zircon-type ScPO4 | DFT-PBEsol | average linear thermal expansion coefficient at 300 K 5.386 10⁻⁶/K | α⊥c(300 K) 5.412 10⁻⁶/K | αc at 300 K 5.335 10⁻⁶/K | Grüneisen parameter at 300 K 1.000 | Cp (300 K) 98.58 J/(mol K) | entropy at 298.15 K 83.76 J/(mol K); vs lab value: linear thermal expansion coefficient = 5.5 10⁻⁶/K (zircon, 293 to 1473 K, average over axes, high-temperature XRD), linear thermal expansion coefficient = 8.4 10⁻⁶/K (zircon, along c, 293 to 1473 K, high-temperature XRD), heat capacity = 93.05 J/(mol K) (298 K)